With EAM (force field), we obtain for Ta3W2Co in Cmmm, orthorhombic a unit cell volume of 387.3 Å³ and a number of atoms in the cell of 24.

Calculations on Co5AsO8 in C2/m with r2SCAN+U yield a cell volume of 295.1 Å³, a number of formula units Z of 2 and a volume per atom of 10.54 Å³.